Task: estimate the HSE result for a vacant Se site (VSe) in Ge$_{3}$SeS$_{2}$ (P2$_{1}$/m).
Answer: (+/0) donor level above the valence band 0.06 eV and (+/0) donor level below the conduction band 0.84 eV

Task: estimate the DD-RSH-CAM result for substitutional Ni on the Li site (NiLi) in lithium calcium germanate (I$\bar{4}$2m).
Answer: (3+/+) transition level above the valence band 0.53 eV, (3+/+) transition level below the conduction band 7.66 eV, (+/0) donor level above the valence band 6.22 eV and (+/0) donor level below the conduction band 1.97 eV

Task: estimate the r2SCAN with HSE06 band edges result for a vacant Al site (VAl) in InAl$_{3}$As$_{4}$ (P$\bar{4}$3m).
Answer: (3+/+) transition level above the valence band 0.36 eV, (3+/+) transition level below the conduction band 1.82 eV, (+/-) transition level above the valence band 0.66 eV, (+/-) transition level below the conduction band 1.52 eV, (-/2-) double acceptor level above the valence band 0.97 eV and (-/2-) double acceptor level below the conduction band 1.20 eV

Q: What does r2SCAN with HSE06 band edges give for a vacant O site (VO) in gahnite (zinc aluminate) (remark: further charges may be stable)?
A: The (2+/+) double donor level above the valence band is 2.90 eV, the (2+/+) double donor level below the conduction band is 3.09 eV, the (+/0) donor level above the valence band is 3.16 eV and the (+/0) donor level below the conduction band is 2.82 eV.

Q: What does r2SCAN with HSE06 band edges give for a vacant K site (VK) in potassium metaperiodate (I4$_{1}$/a) (remark: further charges may be stable)?
A: The (0/-) acceptor level above the valence band is 1.81 eV and the (0/-) acceptor level below the conduction band is 2.62 eV.

Q: What does HSE give for interstitial H in beta-SnS (Cmcm) (remark: By its imaginary polar vibration the perfect crystal would distort at 0 K, and these numbers are for the undistorted form)?
A: The (+/0) donor level above the valence band is 0.57 eV and the (+/0) donor level below the conduction band is 0.00 eV.

Task: estimate the r2SCAN with HSE06 band edges result for substitutional P on the S site (PS) in germanium disulphide (I$\bar{4}$2d).
Answer: (3+/+) transition level above the valence band 0.36 eV, (3+/+) transition level below the conduction band 3.34 eV, (+/0) donor level above the valence band 0.72 eV, (+/0) donor level below the conduction band 2.98 eV, (0/-) acceptor level above the valence band 1.91 eV and (0/-) acceptor level below the conduction band 1.79 eV

Q: What does HSE give for a Ge antisite on the Si site (GeSi) in GeSiS$_{3}$ (P2$_{1}$/c)?
A: The (0/2-) transition level above the valence band is 2.15 eV and the (0/2-) transition level below the conduction band is 0.75 eV.

Q: What does r²SCAN give for an O antisite on the N site complexed with an interstitial H atom ($\mathrm{O_{N}}$–$\mathrm{H_{i}}$) in sinoite (disilicon dinitride oxide) (remark: O_N–H_i(+2) is lower with its parts further apart)?
A: The (2+/0) transition level above the valence band is 1.20 eV.

Task: estimate the r2SCAN with HSE06 band edges result for a Se antisite on the S site (SeS) in Ag$_{2}$B$_{2}$SeS$_{3}$ (C2) (Wyckoff position 2b at (0, 0.3, 0.5)).
Answer: (0/-) acceptor level above the valence band 2.73 eV and (0/-) acceptor level below the conduction band 0.02 eV

Task: estimate the r2SCAN+rVV10 with HSE06 band edges result for Te on Hg's site in HgBeTe2 (I-42d).
Answer: (2+/+) double donor level above the valence band 0.09 eV, (2+/+) double donor level below the conduction band 1.81 eV, (+/0) donor level above the valence band 0.44 eV, (+/0) donor level below the conduction band 1.46 eV, (0/-) acceptor level above the valence band 1.33 eV and (0/-) acceptor level below the conduction band 0.57 eV

Task: estimate the HSE result for substitutional N on the O site complexed with substitutional Zr on the Sc site (NO–ZrSc) in cubic scandium sesquioxide.
Answer: (0/2-) transition level above the valence band 5.48 eV and (0/2-) transition level below the conduction band 0.22 eV

Q: What does HSE give for substitutional Na on the Zn site complexed with a vacant O site (NaZn–VO) in zincite (zinc monoxide)?
A: The (+/-) transition level above the valence band is 2.16 eV and the (+/-) transition level below the conduction band is 0.37 eV.

Task: estimate the HSE result for substitutional Te on the I site (TeI) in La$_{2}$GeI$_{2}$ (R$\bar{3}$m).
Answer: (0/-) acceptor level above the valence band 0.05 eV and (0/-) acceptor level below the conduction band 0.65 eV

Task: estimate the HSE result for substitutional vanadium on the Ca site in CaAs$_{2}$O$_{6}$ (P$\bar{3}$1m) (remark: further charges may be stable).
Answer: (3+/2+) triple donor level above the valence band 1.16 eV, (3+/2+) triple donor level below the conduction band 4.55 eV, (2+/+) double donor level above the valence band 1.73 eV, (2+/+) double donor level below the conduction band 3.98 eV, (+/0) donor level above the valence band 2.91 eV and (+/0) donor level below the conduction band 2.80 eV

Task: estimate the r2SCAN with HSE06 band edges result for substitutional In on the Sn site (InSn) in KSnPS$_{4}$ (P2$_{1}$/c).
Answer: (+/-) transition level above the valence band 1.25 eV and (+/-) transition level below the conduction band 1.31 eV

Q: What does HSE give for substitutional F on the O site (FO) in indium orthoniobate (P2/c) (at (x, y, z) = (0.24, 0.12, 0.6), Wyckoff 4g) (remark: further charges may be stable)?
A: The (+/0) donor level above the valence band is 4.06 eV and the (+/0) donor level below the conduction band is 0.81 eV.

Task: estimate the HSE result for Ni on Sc's site in pyrochlore Sc2Si2O7 (Fd-3m).
Answer: (0/-) acceptor level above the valence band 0.76 eV, (0/-) acceptor level below the conduction band 4.92 eV, (-/2-) double acceptor level above the valence band 4.86 eV and (-/2-) double acceptor level below the conduction band 0.81 eV

Q: What does HSE give for substitutional Al on the Mg site (AlMg) in Mg$_{3}$ZnO$_{4}$ (P$\bar{4}$3m) (remark: further charges may be stable)?
A: The (+/0) donor level above the valence band is 4.33 eV and the (+/0) donor level below the conduction band is 0.12 eV.

Q: What does r²SCAN give for an interstitial H atom complexed with an interstitial O atom ($\mathrm{H_{i}}$–$\mathrm{O_{i}}$) in 4H-carborundum?
A: The (+/-) transition level above the valence band is 1.97 eV.

Task: estimate the HSE result for substitutional F on the O site complexed with substitutional Sr on the Hf site (FO–SrHf) in ferroelectric orthorhombic hafnium(IV) oxide.
Answer: (-/3-) transition level above the valence band 5.75 eV and (-/3-) transition level below the conduction band 0.33 eV

Q: What does HSE give for an O self-interstitial ($\mathrm{O_{i}}$) in non-crystalline La$_{18.18}$Si$_{18.18}$O$_{63.64}$ (⟨…⟩ over sites) (remark: this method failed its lab check; a learned potential made the glass)?
A: The (0/2-) transition level above the valence band is 2.15 eV and the (0/2-) transition level below the conduction band is 3.69 eV.

Task: estimate the DD-RSH-CAM result for N on S's site in Sr2Zn2O2SeS (P3m1) (remark: further charges may be stable).
Answer: (0/-) acceptor level above the valence band 1.63 eV and (0/-) acceptor level below the conduction band 2.37 eV

Task: estimate the HSE result for Cl on O's site in α-V2O5 (Pmmn) (site 4e at 0.25 0.1 0.49) (remark: further charges may be stable).
Answer: (+/0) donor level above the valence band 2.17 eV and (+/0) donor level below the conduction band 1.10 eV

Task: estimate the HSE result for Sb on Sn's site next to a vacancy of Sn in rutile SnO2 (P42/mnm) (remark: the host may rearrange around Sb_Sn–v_Sn(0); Sb_Sn–v_Sn can rearrange into a lower defect).
Answer: (0/2-) transition level above the valence band 1.95 eV and (0/2-) transition level below the conduction band 0.89 eV

Q: What does HSE give for interstitial H in monoclinic AlNbO4 (C2/m)?
A: The (+/0) donor level above the valence band is 4.10 eV, the (+/0) donor level below the conduction band is 1.02 eV, the (0/-) acceptor level above the valence band is 4.63 eV and the (0/-) acceptor level below the conduction band is 0.49 eV.

Q: What does r2SCAN+rVV10 with HSE06 band edges give for an interstitial H atom ($\mathrm{H_{i}}$) in Tl$_{3}$VSe$_{4}$ (I$\bar{4}$3m)?
A: The (+/0) donor level above the valence band is 1.39 eV, the (+/0) donor level below the conduction band is 0.92 eV, the (0/-) acceptor level above the valence band is 1.98 eV and the (0/-) acceptor level below the conduction band is 0.32 eV.

Q: What does HSE give for a vacant Mo site (VMo) in BaMo$_{4}$O$_{8}$(PO$_{4}$)$_{2}$ (I$\bar{4}$2m)?
A: The (0/2-) transition level above the valence band is 1.47 eV, the (0/2-) transition level below the conduction band is 1.74 eV, the (2-/3-) triple acceptor level above the valence band is 2.45 eV and the (2-/3-) triple acceptor level below the conduction band is 0.76 eV.

Task: estimate the HSE result for V on Hf's site in HfTiO4 (P-1) (remark: further charges may be stable).
Answer: (+/0) donor level above the valence band 2.02 eV, (+/0) donor level below the conduction band 2.93 eV, (0/-) acceptor level above the valence band 2.52 eV, (0/-) acceptor level below the conduction band 2.43 eV, (-/2-) double acceptor level above the valence band 4.09 eV and (-/2-) double acceptor level below the conduction band 0.87 eV

Task: estimate the r2SCAN with HSE06 band edges result for interstitial H in Li3HoSb2 (P-3m1) (remark: 4f levels left out).
Answer: (0/-) acceptor level above the valence band 0.01 eV and (0/-) acceptor level below the conduction band 0.13 eV

Q: What does r2SCAN+rVV10 with HSE06 band edges give for a vacant Zn site (VZn) in MgZnSe$_{2}$ (P$\bar{4}$m2)?
A: The (-/2-) double acceptor level above the valence band is 1.48 eV and the (-/2-) double acceptor level below the conduction band is 1.46 eV.

Q: What does HSE give for substitutional N on the O site (NO) in Hf$_{3}$SnO$_{8}$ (P2) (2e site (0.23, 0.92, 0.33))?
A: The (+/0) donor level above the valence band is 1.28 eV, the (+/0) donor level below the conduction band is 4.23 eV, the (0/-) acceptor level above the valence band is 2.50 eV and the (0/-) acceptor level below the conduction band is 3.01 eV.